[r2SCAN] potassium trihydrogen selenite (Pbcn): energy required to separate the solid into free neutral atoms = 3.59 eV per atom
[r2SCAN] strontium dinitrate (Pa-3): energy required to separate the solid into free neutral atoms = 4.30 eV per atom